First-principles data

## BiSbTe₃ [P2₁/m]
PET-OMAD-S (machine-learned potential) results
volume of the conventional unit cell (10 atoms): 345.2 Å³
volume per atom: 34.52 Å³

## AgPbSeF [P4/nmm]
r2SCAN results
unit cell volume (Z = 2): 162.2 Å³
volume per atom: 20.27 Å³